Simulation summary

Cs4CdBi2 (P42/mnm) / r2SCAN+rVV10 / unit cell volume 752.2 Å³ / number of formula units Z 2
Sn₄PbSe₅ (I4/m, tetragonal) / PBEsol / unit cell volume 535.0 Å³ / number of formula units Z 2